Calculated properties

1. HfSi5N8 (space group I-4): GGA-PBE unit cell volume 299.2 Å³, number of formula units Z 2
2. ZnCuCa4 (space group P4/mmm, #123): GGA-PBEsol volume of the conventional unit cell 168.5 Å³, number of formula units Z 1, volume per atom 28.08 Å³